{"compound": "Al2 Co1 O8 Te1", "space_group": "Cmmm", "method": "r2SCAN+U shifted to the HSE06 gap", "na(589 nm)": 3.40, "b-axis refractive index at 589 nm": 2.17, "refractive index nc at 589 nm": 2.33}
{"compound": "F6 Pa1 Pd1", "space_group": "P-1", "method": "HSE06", "theoretical minimum direct band gap [eV]": 2.01}
{"compound": "LiY2AgS4", "space_group": "P2/m", "method": "r2SCAN", "electron density-of-states effective mass [m0]": 1.1, "electron effective density of states (Nc) at 300 K [cm⁻³]": 2.9e+19, "energy separation to the next conduction band [eV]": 0.05, "hole effective mass [m0]": 0.65, "density-of-states mass md* for holes [m0]": 0.87, "effective DOS Nv (T = 300 K) [cm⁻³]": 2.1e+19}
{"compound": "Fr4Cu3F10", "space_group": "C2/m", "method": "r2SCAN", "distance between the nearest copper and fluorine atoms [angstrom]": 1.86, "distance between the nearest francium and fluorine atoms [angstrom]": 3.08}